Simulation summary

r2SCAN run on CaPdCuP2 (I-4m2) finished: mean interband ε2 from 800 to 2500 nm = 7.0
r2SCAN run on Ti2AlO (P63/mmc) finished: mean interband ε2 from 800 to 2500 nm = 28
r2SCAN run on Hf2GeSb (R3m) finished: mean interband ε2 from 800 to 2500 nm = 16
r2SCAN run on Zr2CBi (R3m, #160) finished: mean interband ε2 from 800 to 2500 nm = 31
r2SCAN run on VMoB3 (Cmcm, #63) finished: mean interband ε2 from 800 to 2500 nm = 52
r2SCAN run on V2RuGa (Immm, #71) finished: mean interband ε2 from 800 to 2500 nm = 41
r2SCAN+rVV10 run on CaYSb (I4/mmm, #139) finished: mean interband ε2 from 800 to 2500 nm = 12
r2SCAN run on CaW2B6 (Immm, #71) finished: mean interband ε2 from 800 to 2500 nm = 27
r2SCAN run on Ni2ZrGa (P6_3/mmc, #194) finished: mean interband ε2 from 800 to 2500 nm = 23
r2SCAN run on TiRh6Zn5 (Cmmm, #65) finished: mean interband ε2 from 800 to 2500 nm = 31
r2SCAN run on LaRh6Ge3As (P-6m2) finished: mean interband ε2 from 800 to 2500 nm = 28
r2SCAN run on Sc3AuN (Imma, #74) finished: mean interband ε2 from 800 to 2500 nm = 15
r2SCAN run on Pd3AgHg2 (Cmmm, #65) finished: mean interband ε2 from 800 to 2500 nm = 20
r2SCAN run on IrInGa2 (Cmcm) finished: mean interband ε2 from 800 to 2500 nm = 31
r2SCAN run on Y3NiIn3Ga2 (P-62m) finished: mean interband ε2 from 800 to 2500 nm = 27
r2SCAN run on ScCo2CP (Cmcm, #63) finished: mean interband ε2 from 800 to 2500 nm = 30
r2SCAN run on SrCaZn (I4mm, #107) finished: mean interband ε2 from 800 to 2500 nm = 25
r2SCAN run on SrGa2Sn2 (I4/mmm, #139) finished: mean interband ε2 from 800 to 2500 nm = 11
r2SCAN run on Ca4Ge5Si2 (P2/m, #10) finished: mean interband ε2 from 800 to 2500 nm = 29
r2SCAN run on beta1-Mg3In finished: mean interband ε2 from 800 to 2500 nm = 68
r2SCAN run on ScRuSn (I4/mmm, #139) finished: mean interband ε2 from 800 to 2500 nm = 16
r2SCAN run on TaMn2FeC (P4/mmm, #123) finished: mean interband ε2 from 800 to 2500 nm = 20
r2SCAN run on Y2GeSi (Pmc21) finished: mean interband ε2 from 800 to 2500 nm = 18
r2SCAN run on Y6C4Te (Cmcm, #63) finished: mean interband ε2 from 800 to 2500 nm = 13